{"compound": "ScRhCuSi2", "space_group": "#119", "method": "r2SCAN", "unit cell volume [Å³]": 149.5, "number of formula units Z": 2}
{"compound": "PdBi2", "space_group": "#205", "method": "r2SCAN", "unit cell volume [Å³]": 310.8, "number of formula units Z": 4, "volume per atom [Å³]": 25.90}
{"compound": "K7Na3Cl10", "space_group": "#65", "method": "r2SCAN", "unit cell volume [Å³]": 1154, "number of formula units Z": 2}
{"compound": "Nb3GaC2", "space_group": "#194", "method": "HSE03", "unit cell volume (12 atoms) [Å³]": 158.3}
{"compound": "Ni2PdO4", "space_group": "#65", "method": "GAM", "remark": "not the ground state", "unit cell volume [Å³]": 160.6, "number of atoms in the cell": 14, "volume per atom [Å³]": 11.47}
{"compound": "FeTi2S4", "space_group": "#12", "method": "PBEsol", "unit cell volume (Z = 2) [Å³]": 205.3}
{"compound": "ZrTi2O", "space_group": "#65", "method": "PET-OMAD-S (machine-learned potential)", "unit cell volume [Å³]": 115.0, "number of atoms in the cell": 8}
{"compound": "NiRuF6", "space_group": "R-3", "method": "r2SCAN+rVV10", "unit cell volume (hexagonal axes, Z = 3) [Å³]": 277.9}
{"compound": "η-AuSn4", "space_group": "#68", "method": "PBE", "unit cell volume [Å³]": 527.1, "number of formula units Z": 4, "volume per atom [Å³]": 26.36}
{"compound": "FeCoP", "space_group": "#62", "method": "PBEsol", "unit cell volume (Z = 4) [Å³]": 125.6}
{"compound": "Sr2Cu2O5", "space_group": "Ima2", "method": "r2SCAN", "unit cell volume (Z = 4) [Å³]": 468.0}
{"compound": "iron monoaluminide", "space_group": "#166", "method": "PET-OMat-S (machine-learned potential)", "unit cell volume (hexagonal axes) [Å³]": 71.30, "number of atoms in the cell": 6}
{"compound": "CaCdSn", "space_group": "P-62m", "method": "r2SCAN", "unit cell volume (9 atoms) [Å³]": 238.3}
{"compound": "tetragonal diplatinum silicide", "method": "r2SCAN", "unit cell volume [Å³]": 92.85, "number of atoms in the cell": 6}
{"compound": "C4H2N2O4", "space_group": "P212121", "method": "r2SCAN+rVV10", "unit cell volume (48 atoms) [Å³]": 455.0}
{"compound": "HgZn2O3", "space_group": "#4", "method": "r2SCAN+rVV10", "unit cell volume (Z = 2) [Å³]": 157.7, "volume per atom [Å³]": 13.14}
{"compound": "Ga2GeS", "space_group": "#122", "method": "r2SCANh", "unit cell volume [Å³]": 350.9, "number of atoms in the cell": 16, "volume per atom [Å³]": 21.93}
{"compound": "Ba2Pt2In", "space_group": "#15", "method": "r2SCAN", "unit cell volume (Z = 4) [Å³]": 552.8}
{"compound": "Al3PAsSb", "space_group": "P3m1", "method": "PBE", "unit cell volume (6 atoms) [Å³]": 148.2}
{"compound": "Sn4S5", "space_group": "#87", "method": "r2SCAN+rVV10", "unit cell volume (18 atoms) [Å³]": 435.4, "volume per atom [Å³]": 24.19}
{"compound": "strontium molybdate", "space_group": "#63", "method": "PBEsol", "unit cell volume [Å³]": 392.3, "number of atoms in the cell": 24}
{"compound": "IrGa", "space_group": "R-3m", "method": "PBEsol", "unit cell volume (hexagonal axes) [Å³]": 84.87, "number of formula units Z": 3}
{"compound": "Mo3Pt4Co", "space_group": "#35", "method": "r2SCAN", "unit cell volume (Z = 2) [Å³]": 236.3, "volume per atom [Å³]": 14.77}
{"compound": "BaCuSnF6", "space_group": "#5", "method": "PBEsol", "unit cell volume [Å³]": 324.8, "number of atoms in the cell": 18}
{"compound": "Fe4RhCo3", "space_group": "#123", "method": "MACE-MPA-0 (machine-learned potential)", "unit cell volume (8 atoms) [Å³]": 97.73}
{"compound": "B1 yttrium monosulfide", "method": "r2SCAN+rVV10", "unit cell volume [Å³]": 167.1, "number of atoms in the cell": 8}
{"compound": "TiCu", "space_group": "#51", "method": "HSE06", "remark": "doubtful: it relaxed to a cell whose proportions differ from the given one's by over 8%", "unit cell volume [Å³]": 58.19, "number of formula units Z": 2}
{"compound": "ordered Rb0.5Na0.5PbF3", "space_group": "#123", "method": "LDA", "unit cell volume [Å³]": 189.3, "number of atoms in the cell": 10}
{"compound": "Hf5C", "space_group": "#166", "method": "rVV10", "unit cell volume (hexagonal axes) [Å³]": 355.9, "number of atoms in the cell": 18}
{"compound": "cubic diamond (carbon)", "method": "PBE+D4", "unit cell volume [Å³]": 45.01, "number of atoms in the cell": 8, "volume per atom [Å³]": 5.627}
{"compound": "Mg2MnMoO6", "space_group": "#146", "method": "r2SCAN", "unit cell volume (hexagonal axes, 30 atoms) [Å³]": 321.6}
{"compound": "La3Pd2Ag", "space_group": "#167", "method": "r2SCAN", "unit cell volume (hexagonal axes) [Å³]": 1030, "number of atoms in the cell": 36}